DFT results

When Ag2O3 (Fdd2) is calculated with DFT-HSE06, the ΔE<sub>f</sub> is 0.28 eV per atom. In the lab, Ag2O3 (Fdd2) shows a formation enthalpy of 33.9 kJ/mol (298 K).
We ran SCAN+rVV10 on SrAsH (No. 160) and found that its ΔE<sub>f</sub> is -0.85 eV per atom.